Compound, Space group, Functional, Vibrational free energy F_vib at T = 50 K [meV/atom], Vibrational free energy F_vib at T = 100 K [meV/atom], Vibrational free energy F_vib at T = 200 K [meV/atom], Vibrational free energy F_vib at T = 298 K [meV/atom], Vibrational free energy F_vib at T = 600 K [meV/atom], Vibrational free energy F_vib at T = 1000 K [meV/atom]
hexagonal Ba5O(PO4)3, P63/m, DFT-r2SCAN, 72, 69, 55, 33, -68, -255
monoclinic LaIn3S6, P21/m, DFT-r2SCAN, 33, 29, 10, -19, -151, -386
tetragonal K3PtH5, P4/mbm, DFT-r2SCAN, 108, 104, 89, 68, -29, -205
rhombohedral Sc2Zr5O13, R3, DFT-r2SCAN, 68, 67, 60, 45, -36, -198
orthorhombic IrPTe, Pbca, DFT-r2SCAN, 41, 38, 24, 0.0, -116, -327
orthorhombic CsAg4Cl7, Immm, r2SCAN+rVV10, 20, 13, -15, -55, -221, -502
orthorhombic NaHgPO4, Cmcm, DFT-r2SCAN, 75, 72, 59, 39, -56, -235
tetragonal MnFe4SiB2, I4/mcm, DFT-r2SCAN, 60, 59, 51, 35, -51, -223
tetragonal NbO(AsO4), P4/n, DFT-r2SCAN, 78, 76, 68, 53, -27, -187
orthorhombic CuPdO2, Pmna, DFT-r2SCAN, 64, 63, 53, 36, -52, -224
tetragonal LaFeGe3, I4mm, DFT-r2SCAN, 28, 24, 3, -29, -169, -415
cubic YbRh, Pm-3m, DFT-r2SCAN, 19, 13, -14, -53, -216, -493
AuInS2, P63/mmc, DFT-r2SCAN, 33, 27, 5, -27, -169, -416
monoclinic AgMg2InSe4, Cm, r2SCAN+rVV10, 27, 21, -3, -38, -189, -449
monoclinic Rb2PbTh2Te6, C2/m, r2SCAN+rVV10, 13, 4, -31, -78, -267, -577
monoclinic Ba2LaTaO6, P21/c, DFT-r2SCAN, 48, 44, 29, 4, -112, -323
KNO3 phase IV, Pnma, DFT-r2SCAN, 88, 85, 68, 44, -60, -250
monoclinic aluminium sulfide, Cc, DFT-r2SCAN, 53, 51, 40, 20, -80, -270
trigonal ZnMnAsO6, P-31c, r2SCAN+U, 72, 71, 64, 50, -29, -187
tetragonal Tl2CdSnS4, I-42m, r2SCAN+rVV10, 25, 17, -11, -51, -214, -490
cubic NiZr6Cl15, Im-3m, DFT-r2SCAN, 32, 28, 10, -19, -152, -387
trigonal WMoTe3Se, P3m1, r2SCAN+rVV10, 30, 26, 6, -25, -162, -404
Zn5SeS4, I-4m2, DFT-r2SCAN, 37, 33, 16, -11, -136, -361
cubic CeMgNi4, F-43m, DFT-r2SCAN, 32, 29, 11, -17, -146, -377